## MgSc2Ir (space group P4/mmm)
revTPSS results
volume of the conventional unit cell (4 atoms): 80.30 Å³